Simulation summary

Calculations on ThCr2Si2-type PrCo2Si2 in I4/mmm with PBE yield a unit cell volume (10 atoms) of 153.0 Å³.
Calculations on Ba3InO in Pm-3m with PBEsol yield a conventional cell volume (Z = 1) of 158.8 Å³.
Calculations on Cd3Te2Se in P3m1 with r²SCAN+rVV10 yield a cell volume V (6 atoms) of 195.1 Å³.
With revPBE, we obtain for CsCl-type ScAl a cell volume (Z = 1) of 39.38 Å³ and a volume per atom of 19.69 Å³.
Calculations on ordered ZnGeP0.5As1.5 in P1 with PBEsol yield a unit cell volume of 349.1 Å³ and a number of atoms in the cell of 16.
With MACE-MPA-0 (machine-learned potential), we obtain for Ni3RhAl8 in Pm-3m a unit cell volume (Z = 1) of 188.3 Å³.
Calculations on MgCdHgTe3 in Imm2 with PET-OMAD-S (machine-learned potential) yield a cell volume V (Z = 2) of 408.7 Å³.
With LDA, we obtain for NaLaScTaO6 in Pc a unit cell volume (Z = 2) of 243.4 Å³.
With HSE06, we obtain for TlCoBiCl6 in P312 a volume of the conventional unit cell (9 atoms) of 284.3 Å³.
Calculations on In6P2As3Sb in Pmm2 with PBEsol yield a unit cell volume (Z = 1) of 338.8 Å³.
With r2SCAN, we obtain for Pd9BiSb2 in P4/mmm a unit-cell volume of 199.4 Å³, a number of atoms in the cell of 12 and a volume per atom of 16.62 Å³.
Calculations on CaY2Po4 in P2/m with r²SCAN+rVV10 yield a cell volume of 254.7 Å³, a number of formula units Z of 1 and a volume per atom of 36.38 Å³.
With r2SCAN, we obtain for BaPtGa in P63/mmc a conventional cell volume of 160.6 Å³ and a number of atoms in the cell of 6.
With PBEsol, we obtain for BaScCuSe3 in Cmcm a volume of the unit cell (24 atoms) of 554.3 Å³.
Calculations on Sc2Ni3Si in P63/mmc with r2SCAN yield a volume of the unit cell (12 atoms) of 164.1 Å³ and a volume per atom of 13.68 Å³.
With PET-OMat-S+D3(BJ) (machine-learned potential), we obtain for HgCd2SSe2 in P1 a unit cell volume (6 atoms) of 166.4 Å³.
With PBE, we obtain for CaYRu4 in P63mc a unit cell volume (Z = 2) of 214.0 Å³.
Calculations on SnC5Si2 in Cm with PET-OMat-S (machine-learned potential) yield a volume of the conventional unit cell (Z = 2) of 174.7 Å³.
Calculations on Fe4SnSe3S2 in P4/nmm with r²SCAN+rVV10 yield a cell volume V of 424.6 Å³, a number of formula units Z of 2 and a volume per atom of 21.23 Å³.
Calculations on Sn4C in Cmcm with r2SCAN yield a conventional cell volume (Z = 32) of 5078 Å³.
Calculations on NaRa2OsO6 in R-3m with r2SCAN yield a cell volume V (hexagonal axes, 60 atoms) of 907.2 Å³.
Calculations on Cu2SiTe2S in Cm with HISS+SOC yield a unit cell volume of 274.2 Å³, a number of formula units Z of 2 and a volume per atom of 22.85 Å³.
With r2SCAN, we obtain for MgPdSn in R-3m a conventional cell volume (hexagonal axes, Z = 6) of 369.5 Å³ and a volume per atom of 20.53 Å³.
Calculations on ZrPdSi in Pnma with r2SCAN yield a unit-cell volume (12 atoms) of 197.0 Å³ and a volume per atom of 16.41 Å³.